Computed values

- α-BiB₃O₆: revPBE (remark: it relaxed far from the starting structure) C33 117 GPa, C44 6.7 GPa, C66 61.7 GPa
- Ta4Mn (I4/m): DFT-PBEsol C33 324.7 GPa, C44 65.84 GPa, ν_VRH 0.366, isotropic aggregate VP 4.402 km s⁻¹, isotropic aggregate VS 2.021 km s⁻¹, Debye temperature derived from elastic moduli 267.9 K